We ran r2SCAN+rVV10 on WGa31Sb24As8 (Cm) and found that its unit cell volume is 3442 Å³ and its number of atoms in the cell is 128.

We ran r2SCAN+rVV10 on BaAg2SnS4 (I222, No. 23) and found that its unit cell volume is 395.5 Å³, its number of atoms in the cell is 16 and its volume per atom is 24.72 Å³.

When CuPt (P-6m2, No. 187) is calculated with PET-OMat-S (machine-learned potential), the unit cell volume is 27.91 Å³ and the number of atoms in the cell is 2.

When LaPt4Zn (Cmmm, No. 65) is calculated with HSE06, the unit cell volume is 219.5 Å³ and the number of formula units Z is 2.